Computed values

With SevenNet-0 (machine-learned potential), we obtain for AlIn₄P₅ (#82) a cell volume of 503.3 Å³, a number of formula units Z of 2 and a volume per atom of 25.17 Å³.
With SevenNet-0 (machine-learned potential), we obtain for cotunnite-type CaH₂ (#62) a unit cell volume (Z = 4) of 143.1 Å³.